First-principles data

We ran PET-MAD-S 1.6 (machine-learned potential) on antiperovskite Ca$_3$NSb and found that its volume of the conventional unit cell is 113.7 Å³ and its number of formula units Z is 1.
When ScAl3Se4Te2 [C2] is calculated with DFT (PBEsol), the volume of the conventional unit cell (Z = 2) is 484.6 Å³.
When triclinic Gd5ScTeO12 [P1] is calculated with hybrid DFT (HSE06), the volume of the conventional unit cell is 261.7 Å³, the number of formula units Z is 1 and the volume per atom is 13.77 Å³.
When CoNiSi$_4$ [P4/mmm, No. 123] is calculated with DFT (PBE), the volume of the conventional unit cell is 77.98 Å³ and the number of atoms in the cell is 6.